First-principles data

At the VASP (PBEsol with hybrid band edges) level, P-doped ZnTe (10^20.3 cm⁻³) grown at 1000 °C with an anion share of 0.15 shows a log₁₀ of the valence-band hole concentration in cm⁻³ of 20.01, a base-10 logarithm of the compensating charge per cubic centimeter of 19.93 and a supersaturation (μ − μ_sat) of 0.380 eV.
At the r2SCAN+rVV10 level, Pd2IBrCl2 in Pc shows an energy of exfoliation of 18.6 meV Å⁻².
At the GGA-PBEsol level, NbGa3 in I4/mmm (+0.75% biaxial strain in the (001) plane) shows an e-ph resistivity at 300 K (I ∥ ab) of 24.73 micro-ohm cm, an e-ph resistivity at 300 K (I ∥ c) of 24.65 micro-ohm cm, a λ_ep of 0.120 and an electronic mean free path at T = 300 K of 24.13 nm.
At the r²SCAN level, Zr3In in Pm-3m shows a signed spin polarisation of the current (majority +, minority −) of 0.0 %, an ω_p,min over all directions of 3.81 eV, a largest principal plasma frequency of 3.81 eV, a ρ_0λ of 14.8 10⁻¹⁶ Ω m², a resistivity–mean free path product along the most favorable axis of 14.8 10⁻¹⁶ Ω m² and a ρ × λ (worst-case axis) of 14.8 10⁻¹⁶ Ω m².
At the DD-r2SCANH with spin-orbit coupling level, Fr2HfCl6 (francium hafnium chloride) in Fm-3m shows a DD-r²SCANH E_g(min. direct) − E_g(fundamental) of 0.01 eV.
At the r²SCAN level, hafnium zirconate (HfZrO4) in P-1 shows an electronic dielectric constant of 4.70, a min ω_opt(Γ) of 109 cm⁻¹, a frequency of the highest optical mode at the Γ point (LO–TO splitting included) of 805 cm⁻¹, an average frequency ω_avg of the polar lattice vibrations of 305 cm⁻¹ and an ε_ionic of 14.1.
At the PBE+D3(BJ) level, a neutral gallium-on-aluminum antisite defect (Ga_Al) in chalcopyrite AlGaP2 (32-atom cell, from the pure elements) (remark: doubtful: it includes the strain energy of another functional's geometry) shows an E_form of 0.36 eV.
At the GGA-PBEsol level, Ba2EuSbO6 in I4/m shows a f → unoccupied band transition energy within Hubbard-I of 8.1 eV.
According to PBEsol, from the optical spectrum, CaNiAs (calcium nickel arsenide) in P6_3/mmc (wavelength: 633, thickness: 10) has a plasma frequency of the Drude term of 4.58 eV.
According to r2SCAN+rVV10, CaBiO3 (calcium bismuth oxide) in R3 has a m*_DOS,e of 1.53 mₑ, a smallest principal value of the conduction-band effective mass tensor of 0.69 mₑ, a largest principal value of the conduction-band effective mass tensor of 0.72 mₑ, a vertical energy gap from the conduction band edge to the next band up of 3.44 eV, a valence-band DOS effective mass of 7.59 mₑ and a hole effective mass in the lightest direction of 1.14 mₑ.
At the GGA-PBE level, marcasite FeS2 in Pnnm (+2% biaxial strain in the (001) plane) shows a lowest Γ-point phonon frequency excluding acoustic modes (imaginary reported as negative) of 195.6 cm⁻¹.
According to HSE06, spodumene (AlLiSi2O6) has a calculated smallest direct band-gap energy E_g,dir of 7.65 eV.